TiTa5Nb4 (#12) | r2SCAN | elastic constant (C46) -5.3 GPa
Mn2Al5 (#12) | r2SCAN | elastic constant (C11) 154 GPa | elastic constant (C12) 57.0 GPa | elastic constant (C13) 37.9 GPa | elastic constant (C22) 177 GPa | elastic constant (C23) 40.8 GPa | elastic constant (C33) 214 GPa
Ti2FeCoPt2Al2 (P-4m2) | r2SCAN | elastic constant (C11) 317 GPa | elastic constant (C12) 87.1 GPa | elastic constant (C13) 147 GPa | elastic constant (C33) 253 GPa | elastic constant (C44) 117 GPa | elastic constant (C66) 55.8 GPa
potassium neodymium tungstate (KNdW2O8) (#12) | r2SCAN | elastic constant (C46) 0.7 GPa